First-principles data

According to r²SCAN, Ti2TaW2Mo4 [C2/m] (remark: metallic, and in good metals electrons carry most of the heat) has a Pugh's ductility index (B/G) of 2.57, a longitudinal elastic wave velocity (vl) of 5.39 km s⁻¹, a transverse acoustic velocity of 2.73 km s⁻¹, a Debye velocity of 3.06 km s⁻¹, a Debye temperature of 361 K and a theoretical minimum κL of 0.95 W m-1 K-1.
At the r2SCAN+rVV10 level, ordered Mg0.5Hg0.5Se [Cm] shows a Pugh's ductility index (B/G) of 3.50, a longitudinal elastic wave velocity (vl) of 3.49 km s⁻¹, a transverse acoustic velocity of 1.59 km s⁻¹, a Debye velocity of 1.79 km s⁻¹, a Debye temperature of 177 K and a theoretical minimum κL of 0.41 W m-1 K-1.
According to r²SCAN, MgNiRhGa [F-43m] (remark: metallic, and in good metals electrons carry most of the heat) has a Pugh's ductility index (B/G) of 3.74, a longitudinal elastic wave velocity (vl) of 5.14 km s⁻¹, a transverse acoustic velocity of 2.28 km s⁻¹, a Debye velocity of 2.57 km s⁻¹, a Debye temperature of 324 K and a theoretical minimum κL of 0.96 W m-1 K-1.
According to r²SCAN, PdPt2Bi2 [R-3m] (remark: metallic, and in good metals electrons carry most of the heat) has a Pugh's ductility index (B/G) of 4.24, a longitudinal elastic wave velocity (vl) of 3.33 km s⁻¹, a transverse acoustic velocity of 1.41 km s⁻¹, a Debye velocity of 1.59 km s⁻¹, a Debye temperature of 171 K and a theoretical minimum κL of 0.44 W m-1 K-1.
At the r²SCAN level, GdAuAl4Ge2 [R-3m] (remark: metallic, and in good metals electrons carry most of the heat) shows a Pugh's ductility index (B/G) of 1.69, a longitudinal elastic wave velocity (vl) of 5.06 km s⁻¹, a transverse acoustic velocity of 2.91 km s⁻¹, a Debye velocity of 3.23 km s⁻¹, a Debye temperature of 355 K and a theoretical minimum κL of 0.82 W m-1 K-1.
According to r2SCAN+rVV10, TeSe5 [C2] has a Pugh's ductility index (B/G) of 1.76, a longitudinal elastic wave velocity (vl) of 2.70 km s⁻¹, a transverse acoustic velocity of 1.53 km s⁻¹, a Debye velocity of 1.71 km s⁻¹, a Debye temperature of 167 K and a theoretical minimum κL of 0.35 W m-1 K-1.
According to r²SCAN, SrMgAuGe2 [I-4m2] (remark: metallic, and in good metals electrons carry most of the heat) has a Pugh's ductility index (B/G) of 1.65, a longitudinal elastic wave velocity (vl) of 4.15 km s⁻¹, a transverse acoustic velocity of 2.40 km s⁻¹, a Debye velocity of 2.67 km s⁻¹, a Debye temperature of 285 K and a theoretical minimum κL of 0.64 W m-1 K-1.
According to r²SCAN, Sc3ZnIn2 [P4/mmm] (remark: metallic, and in good metals electrons carry most of the heat) has a Pugh's ductility index (B/G) of 1.91, a longitudinal elastic wave velocity (vl) of 4.76 km s⁻¹, a transverse acoustic velocity of 2.64 km s⁻¹, a Debye velocity of 2.95 km s⁻¹, a Debye temperature of 318 K and a theoretical minimum κL of 0.74 W m-1 K-1.
According to r²SCAN, Eu3NbO6 [P21/c] has a Pugh's ductility index (B/G) of 2.31, a longitudinal elastic wave velocity (vl) of 5.41 km s⁻¹, a transverse acoustic velocity of 2.83 km s⁻¹, a Debye velocity of 3.17 km s⁻¹, a Debye temperature of 389 K and a theoretical minimum κL of 1.0 W m-1 K-1.
At the r2SCAN+rVV10 level, BaYAgS3 [C2/m] shows a Pugh's ductility index (B/G) of 2.05, a longitudinal elastic wave velocity (vl) of 4.65 km s⁻¹, a transverse acoustic velocity of 2.53 km s⁻¹, a Debye velocity of 2.82 km s⁻¹, a Debye temperature of 289 K and a theoretical minimum κL of 0.64 W m-1 K-1.
According to r²SCAN, Sm3SbO3 [C2/m] has a Pugh's ductility index (B/G) of 2.29, a longitudinal elastic wave velocity (vl) of 4.64 km s⁻¹, a transverse acoustic velocity of 2.44 km s⁻¹, a Debye velocity of 2.73 km s⁻¹, a Debye temperature of 299 K and a theoretical minimum κL of 0.72 W m-1 K-1.